First-principles data

crystal, space group, case, functional, result
Ba₄CaMn₂MoO₁₂, No. 160, evaluated at temperature T = 300 K, r²SCAN+U, median free path (heat carriers) 5.1 nm; median speed (heat carriers) 2.2 km/s; median lifetime (heat carriers) 2.4 ps
SiO₂(011̄1) [P3₂21] grown on RbH(110) [Fm3̄m], -, -, r²SCAN+rVV10, shortest distance across 1.48 Å